PdRb₂H₄ [P4₂/mnm, tetragonal] by DFT (PBEsol) => unit cell volume 285.9 Å³, number of atoms in the cell 14
beta-magnesium silver antimonide by MACE-MPA-0 (machine-learned potential) => cell volume 134.7 Å³, number of atoms in the cell 6